We ran r2SCAN on Mg2Cd2Zn2Se5S (C2) and found that its unit cell volume (24 atoms) is 605.9 Å³ and its volume per atom is 25.24 Å³. We ran r2SCAN on Ba3Hf2SnO9 (#164) and found that its unit cell volume (Z = 1) is 216.0 Å³ and its volume per atom is 14.40 Å³. We ran r2SCAN+U+rVV10 on KLiFe2Br8 (#147) and found that its unit cell volume is 356.6 Å³ and its number of atoms in the cell is 12. We ran r2SCAN on Ba3BiSnO4 (Pmmn) and found that its unit cell volume is 1600 Å³ and its number of formula units Z is 8. We ran r2SCAN+rVV10 on Sc6S5 (#12) and found that its unit cell volume (22 atoms) is 407.0 Å³. When Co2FeNi6 (P-1) is calculated with PBEsol, the unit cell volume is 94.31 Å³, the number of atoms in the cell is 9 and the volume per atom is 10.48 Å³. When KLiMnN2 (#12) is calculated with r2SCAN, the unit cell volume (20 atoms) is 266.2 Å³. When K5LiS6 (#38) is calculated with PBE, the unit cell volume is 721.9 Å³ and the number of formula units Z is 2. When BaSr2MgO (#123) is calculated with HSE06, the unit cell volume (5 atoms) is 159.0 Å³. We ran r2SCAN+rVV10 on K2In2Al3F13 (#65) and found that its unit cell volume is 562.0 Å³ and its number of formula units Z is 2. When Ga3P2Bi (#156) is calculated with PBEsol+D3(BJ), the unit cell volume is 136.9 Å³, the number of formula units Z is 1 and the volume per atom is 22.82 Å³. When Nb2Mn3Si (#166) is calculated with r2SCAN, the unit cell volume (hexagonal axes) is 245.2 Å³, the number of formula units Z is 3 and the volume per atom is 13.62 Å³. We ran PET-OMAD-S (machine-learned potential) on MgGeN2 (#166) and found that its unit cell volume (hexagonal axes) is 113.5 Å³ and its number of formula units Z is 3. We ran PBEsol on ScTaO4 (#15) and found that its unit cell volume is 260.8 Å³ and its number of formula units Z is 4. We ran LDA on rock-salt TiN and found that its unit cell volume (Z = 4) is 73.16 Å³ and its volume per atom is 9.145 Å³. We ran TPSS on Ti3Si (Pmmn) and found that its unit cell volume (Z = 2) is 122.3 Å³.